Simulation summary

compound  space group  method  result
CdZn5Hg4S6Te4  Cm  GGA-PBEsol  unit cell volume 1020 Å³; number of atoms in the cell 40
Zn3Hf2Sc  P4/mmm  HSE12s  unit cell volume 110.5 Å³; number of atoms in the cell 6; volume per atom 18.41 Å³